| Formula | Space group | Case | Method | Remark | Surface energy [J/m²] |
|---|---|---|---|---|---|
| CoFe3Mn (110) surface | Imm2, No. 44 | 4.0 Å film | GGA-PBEsol | doubtful | 2.79 |